Calculated properties

Formula  Space group  Case  Method  Remark  Result  experimental value
Bi₅InCd₂  Cm  (021) facet  r2SCAN+rVV10  -  surface energy 0.47 J m-2  -
CrRuPt4  Pmmm  -  DFT (PBEsol)  -  highest magnetic moment on any atom 2.15 μB; magnetisation μ0M 0.00 T; modulus of the electron spin polarization P(EF) 0.00 %; energy advantage of parallel spin alignment over the best alternative arrangement -177 meV per magnetic atom  -
Y2Rh2Si  C2/c  -  DFT (r2SCAN)  -  modulus of rigidity 32.6 GPa; tensile modulus 89.2 GPa; Poisson's ratio ν 0.37; volumetric mass density 7.03 g/cm³; bulk modulus 114 GPa; AU 1.3  -
amorphous La61Si39 oxide  -  -  r2SCAN+rVV10  a learned potential made the glass; this method failed its lab check; its conductivities tend to be low  Allen-Feldman thermal conductivity at room temperature 0.635 W m-1 K-1; thermal diffusivity α at room temperature 0.308 mm²/s  -
PuF3  P63/mmc  -  r2SCAN+U  -  enthalpy of formation -4.21 eV atom⁻¹  PuF3 (P-3c1): formation enthalpy = -1569 kJ/mol, or -4.0654 eV/atom
PbCdSe₂  P4/mmm  -  SevenNet-0 (machine-learned potential)  -  isotropic shear modulus μ (Hill approximation) 23.83 GPa; polycrystalline Young's modulus (Hill) 61.93 GPa; elastic modulus C11 81.76 GPa; elastic modulus C12 46.57 GPa; elastic modulus C13 25.83 GPa; elastic modulus C33 103.5 GPa  -
Sr2Bi2O2Se3  C2/m  neutral Sr vacancy, Sr-rich  DFT (r2SCAN)  -  formation energy before geometry optimization 7.80 eV  -
Bi2S3  R-3c  +1.6% uniaxial strain along [0001]  AM05  -  lowest zone-center optical phonon frequency (negative if imaginary) 43.51 cm⁻¹  -
Hf₇Cu₄S₁₆  R3m  -  DFT (r2SCAN)  -  nearest-neighbour bond length d(Cu–S) 2.26 angstrom; nearest-neighbour bond length d(Hf–S) 2.48 angstrom  -
BiRhLa  Pnma  -  DFT (r2SCAN)  -  EFG Vzz (La) 2.29 ×10²¹ V/m²; asymmetry parameter η of the La EFG tensor 0.52; magnitude of the La quadrupole coupling constant 11.4 MHz; highest NQR transition frequency for La 2.37 MHz; EFG Vzz (Rh) 5.05 ×10²¹ V/m²; asymmetry parameter η of the Rh EFG tensor 0.58  -
LaIr2Ge2  P4/nmm  -  DFT (r2SCAN)  -  bulk elastic modulus 162 GPa  -
GaAuAg₆  P4/mmm  -  DFT (r2SCAN)  -  average interband dielectric loss factor ε″ over the 800–2500 nm band 47  -